First-principles data

formula  symmetry  system  theory  remark  lattice thermal conductivity within one 100 nm grain (a) [W/(m K)]  lattice thermal conductivity within one 100 nm grain (b) [W/(m K)]  lattice thermal conductivity within one 100 nm grain (c) [W/(m K)]
Hf3Ge  P42/n, #86  at 600 K  r²SCAN  metallic, and in good metals electrons carry most of the heat; the lattice part leaves out scattering by electrons, so may be too high  0.92  0.92  1.3